First-principles data

We ran r2SCAN+rVV10 on Pb2PtCl6 (space group P21/c) and found that its lead 6s occupation number per atom is 2.0, its centroid of the occupied Pb 6s PDOS (E_VBM = 0) is -6.80 eV, its lead 6p occupation number per atom is 1.2, its platinum 5d occupation number per atom is 8.6, its centroid of the occupied Pt 5d PDOS (E_VBM = 0) is -1.85 eV and its chlorine 3p occupation number per atom is 5.4. We ran r2SCAN+rVV10 on RbLiSr2I6 (space group R3) and found that its rubidium 4p occupation number per atom is 6.0, its centroid of the occupied Rb 4p PDOS (E_VBM = 0) is -9.51 eV, its iodine 5p occupation number per atom is 5.7 and its centroid of the occupied I 5p PDOS (E_VBM = 0) is -0.89 eV.